Computed values

According to RPA on RPBE's orbitals, for r2SCAN's lowest face, PtLi2O2 (Immm, #71) has a surface energy in the random phase approximation of 0.71 J/m^2.
According to RPA on RPBE's orbitals, for r2SCAN's lowest face, AlB2-type tantalum diboride has a surface energy in the random phase approximation of 1.84 J/m^2.
At the RPA on RPBE's orbitals, for r2SCAN+rVV10's lowest face level, calcium magnesium dioxide (CaMgO2) (Pmmn, #59) shows a surface energy in the random phase approximation of 0.78 J/m^2.